crystal	symmetry	method	result
Al4 Ra1	No. 139	r²SCAN	Vzz(Ra) 6.22 ×10²¹ V/m²; EFG asymmetry parameter η at the Ra site 0.00
Ag2 Br8 Ce1 Sr1	No. 2	r2SCAN+rVV10	Vzz(Ag) -8.84 ×10²¹ V/m²; EFG asymmetry parameter η at the Ag site 0.39; Vzz(Sr) 4.50 ×10²¹ V/m²; EFG asymmetry parameter η at the Sr site 0.74; absolute value of the nuclear quadrupole coupling constant of strontium 33.2 MHz; highest nuclear quadrupole resonance frequency of strontium 5.28 MHz
Rb2CO3	P21/c	r²SCAN	Vzz(C) 3.06 ×10²¹ V/m²; EFG asymmetry parameter η at the C site 0.03
Au2 Ga2 La1 Sn1	No. 164	r²SCAN	Vzz(La) 1.93 ×10²¹ V/m²; EFG asymmetry parameter η at the La site 0.00; absolute value of the nuclear quadrupole coupling constant of lanthanum 9.61 MHz; highest nuclear quadrupole resonance frequency of lanthanum 2.06 MHz; Vzz(Ga) 7.55 ×10²¹ V/m²; EFG asymmetry parameter η at the Ga site 0.00
Cl2 I3 Na2 Rb3	No. 139	r2SCAN+rVV10	Vzz(Na) 1.45 ×10²¹ V/m²; EFG asymmetry parameter η at the Na site 0.00; absolute value of the nuclear quadrupole coupling constant of sodium 3.64 MHz; highest nuclear quadrupole resonance frequency of sodium 1.82 MHz; Vzz(Cl) -2.34 ×10²¹ V/m²; EFG asymmetry parameter η at the Cl site 0.00
Au3 Bi1 Sr4	No. 139	r²SCAN	Vzz(Sr) 1.81 ×10²¹ V/m²; EFG asymmetry parameter η at the Sr site 0.05; absolute value of the nuclear quadrupole coupling constant of strontium 13.4 MHz; highest nuclear quadrupole resonance frequency of strontium 2.23 MHz; Vzz(Bi) 8.56 ×10²¹ V/m²; EFG asymmetry parameter η at the Bi site 0.00
Ca2 Ga4 Pd1 Zn3	No. 115	r²SCAN	Vzz(Ca) 0.62 ×10²¹ V/m²; EFG asymmetry parameter η at the Ca site 0.68; absolute value of the nuclear quadrupole coupling constant of calcium 0.611 MHz; highest nuclear quadrupole resonance frequency of calcium 0.125 MHz
Pt6Cu5Ge	Cmmm	r²SCAN	Vzz(Ge) -3.12 ×10²¹ V/m²; EFG asymmetry parameter η at the Ge site 0.92; absolute value of the nuclear quadrupole coupling constant of germanium 14.8 MHz; highest nuclear quadrupole resonance frequency of germanium 2.29 MHz
Zr6AgAu	I4/mmm	r²SCAN	Vzz(Ag) -5.89 ×10²¹ V/m²; EFG asymmetry parameter η at the Ag site 0.00
C₁₃H₁₂Cl₂N₄OPb	No. 2	r2SCAN+rVV10	Vzz(Pb) 6.57 ×10²¹ V/m²; EFG asymmetry parameter η at the Pb site 0.38; Vzz(O) -14.7 ×10²¹ V/m²; EFG asymmetry parameter η at the O site 0.32; absolute value of the nuclear quadrupole coupling constant of oxygen 9.11 MHz; highest nuclear quadrupole resonance frequency of oxygen 2.68 MHz
Cu4 Mn1 Zn1	No. 123	r²SCAN	Vzz(Mn) -0.18 ×10²¹ V/m²; EFG asymmetry parameter η at the Mn site 0.00; absolute value of the nuclear quadrupole coupling constant of manganese 1.44 MHz; highest nuclear quadrupole resonance frequency of manganese 0.433 MHz; Vzz(Zn) -0.93 ×10²¹ V/m²; EFG asymmetry parameter η at the Zn site 0.00
Dy1 H3 Ni1 O7 S1	No. 62	r2SCAN+U	Vzz(Ni) 5.36 ×10²¹ V/m²; EFG asymmetry parameter η at the Ni site 0.60; absolute value of the nuclear quadrupole coupling constant of nickel 21.0 MHz; highest nuclear quadrupole resonance frequency of nickel 11.1 MHz; Vzz(S) -1.01 ×10²¹ V/m²; EFG asymmetry parameter η at the S site 0.41
Sc3Rh3GeAs2	P-62m	r²SCAN	Vzz(Ge) -5.01 ×10²¹ V/m²; EFG asymmetry parameter η at the Ge site 0.00; absolute value of the nuclear quadrupole coupling constant of germanium 23.8 MHz; highest nuclear quadrupole resonance frequency of germanium 3.96 MHz; Vzz(As) -9.44 ×10²¹ V/m²; EFG asymmetry parameter η at the As site 0.00
Pu3 Rb3 Sn1 Te8	No. 166	r2SCAN+rVV10	Vzz(Rb) -3.35 ×10²¹ V/m²; EFG asymmetry parameter η at the Rb site 0.24; absolute value of the nuclear quadrupole coupling constant of rubidium 10.8 MHz; highest nuclear quadrupole resonance frequency of rubidium 5.46 MHz; Vzz(Sn) -2.46 ×10²¹ V/m²; EFG asymmetry parameter η at the Sn site 0.00
Br6 H2 W1	No. 15	r2SCAN+U+rVV10	Vzz(W) -15.2 ×10²¹ V/m²; EFG asymmetry parameter η at the W site 0.39; Vzz(H) 1.74 ×10²¹ V/m²; EFG asymmetry parameter η at the H site 0.02; absolute value of the nuclear quadrupole coupling constant of hydrogen 0.120 MHz; highest nuclear quadrupole resonance frequency of hydrogen 0.091 MHz
As1 Ga1 O4	No. 20	r²SCAN	Vzz(Ga) -2.45 ×10²¹ V/m²; EFG asymmetry parameter η at the Ga site 0.12; absolute value of the nuclear quadrupole coupling constant of gallium 10.1 MHz; highest nuclear quadrupole resonance frequency of gallium 5.08 MHz; Vzz(As) -1.53 ×10²¹ V/m²; EFG asymmetry parameter η at the As site 0.56